Computed values

With r2SCAN, we obtain for AcAg4Cd2 (I4/mmm) an electric field gradient (EFG) Vzz at actinium nuclei of -9.82 ×10²¹ V/m², an actinium electric field gradient (EFG) asymmetry parameter of 0.00, an electric field gradient (EFG) Vzz at silver nuclei of 4.70 ×10²¹ V/m², a silver electric field gradient (EFG) asymmetry parameter of 0.74, an electric field gradient (EFG) Vzz at cadmium nuclei of 0.37 ×10²¹ V/m² and a cadmium electric field gradient (EFG) asymmetry parameter of 0.00.
With r2SCAN, we obtain for Sc5Mg2RuRh2 (P4/mbm) an electric field gradient (EFG) Vzz at magnesium nuclei of 0.62 ×10²¹ V/m², a magnesium electric field gradient (EFG) asymmetry parameter of 0.55, a modulus of the magnesium nuclear quadrupole coupling e²Qq/h of 3.00 MHz, a highest nuclear quadrupole resonance frequency of magnesium of 0.855 MHz, an electric field gradient (EFG) Vzz at ruthenium nuclei of -9.11 ×10²¹ V/m² and a ruthenium electric field gradient (EFG) asymmetry parameter of 0.00.